Simulation summary

KCN in Pmmn was studied in r²SCAN, where its unit cell volume equals 135.4 Å³, its number of atoms in the cell equals 6 and its volume per atom equals 22.57 Å³.
Within HSE06, Ca2NF in Fd-3m is found to have a unit cell volume of 989.9 Å³ and a number of formula units Z of 16.
Within r²SCAN, Cu2CoBr4 in I-42m is found to have a unit-cell volume of 351.1 Å³ and a number of formula units Z of 2.
Within PET-OMat-S (machine-learned potential), IrNi3Pd2 in Amm2 is found to have a conventional cell volume (Z = 2) of 158.0 Å³.
Within r²SCAN+U, Na4FeO2F3 in P21/m is found to have a volume of the conventional unit cell of 228.8 Å³ and a number of formula units Z of 2.
Within PET-OMat-S (machine-learned potential), BaIr2Sb2 in I4/mmm is found to have a unit-cell volume of 256.9 Å³ and a number of atoms in the cell of 10.
NpPO4 in P21/c was studied in r²SCAN, where its unit cell volume (24 atoms) equals 300.5 Å³.
RbCsPtF6 in P312 was studied in SOGGA, where its volume of the unit cell equals 197.8 Å³ and its number of formula units Z equals 1.
Pt3Sn in Pmmn was studied in r²SCAN, where its cell volume (Z = 2) equals 131.5 Å³.
Within PET-MAD-S 1.6 (machine-learned potential), CdZnSe2 in P3m1 is found to have a unit cell volume of 102.8 Å³ and a number of formula units Z of 1.
TiTe2 in C2/m was studied in optB88-vdW, where its unit cell volume (6 atoms) equals 170.7 Å³ and its volume per atom equals 28.45 Å³.
Within r²SCAN, Hf3Zr3AuSb2 in P-62m is found to have a unit cell volume (9 atoms) of 196.7 Å³ and a volume per atom of 21.86 Å³.
NiAu4 in I4/m was studied in r²SCAN, where its unit cell volume equals 161.9 Å³ and its number of formula units Z equals 2.
InI3O9 in P63 was studied in PBE, where its unit cell volume (Z = 2) equals 446.3 Å³.
Within HISS, In3Bi3Te5Se in Cm is found to have a volume of the conventional unit cell (Z = 2) of 822.6 Å³.
Within LDA, NbZn2Co in P4/mmm is found to have a unit-cell volume of 52.89 Å³ and a number of atoms in the cell of 4.
Within HSE06, Ca2SrI6 in P-62m is found to have a volume of the unit cell (Z = 1) of 329.8 Å³.
Hf6Ni16Si7 in Fm-3m was studied in r²SCAN, where its unit cell volume (Z = 4) equals 1451 Å³ and its volume per atom equals 12.51 Å³.
HfSi3C2Ge2 in Cm was studied in PBE, where its unit cell volume (16 atoms) equals 239.8 Å³.
ordered Ni2Si0.5Ge0.5 in P-6m2 was studied in PBEsol, where its cell volume (6 atoms) equals 66.19 Å³ and its volume per atom equals 11.03 Å³.
Within r²SCAN, Nb3Tc in Fm-3m is found to have a volume of the conventional unit cell (16 atoms) of 269.4 Å³.
Within PET-OMat-S (machine-learned potential), HfAuZn in P-6m2 is found to have a volume of the unit cell (3 atoms) of 53.29 Å³.
VIrGe in F-43m was studied in rSCAN, where its conventional cell volume equals 194.7 Å³ and its number of formula units Z equals 4.
Within HSE06+D3, Bi5AsSb2Se4Te8 in Pm is found to have a cell volume (20 atoms) of 628.6 Å³ and a volume per atom of 31.43 Å³.
Within MACE-MPA-0 (machine-learned potential), Pb7Sn2 in P-31m is found to have a unit cell volume (Z = 1) of 275.9 Å³ and a volume per atom of 30.66 Å³.
BAs in P-6m2 was studied in rev-vdW-DF2, where its volume of the unit cell equals 72.93 Å³, its number of atoms in the cell equals 4 and its volume per atom equals 18.23 Å³.
Within r²SCAN+U+rVV10, Cu23O12 in P-3m1 is found to have a cell volume (Z = 1) of 449.1 Å³.
Na2MnO2 in C2/c was studied in PBE+U, where its cell volume V equals 844.2 Å³ and its number of formula units Z equals 12.
La3Cu in Imm2 was studied in PBEsol, where its volume of the conventional unit cell equals 226.3 Å³ and its number of formula units Z equals 2.
Within r²SCAN+rVV10, Pt2SeS in P-4m2 is found to have a cell volume V of 79.44 Å³ and a number of formula units Z of 1.
Within r²SCAN, scheelite-type YbVO4 is found to have a unit-cell volume of 273.4 Å³ and a number of atoms in the cell of 24.
Zr2CoAs4 in P-4m2 was studied in PBEsol, where its conventional cell volume equals 122.3 Å³ and its number of formula units Z equals 1.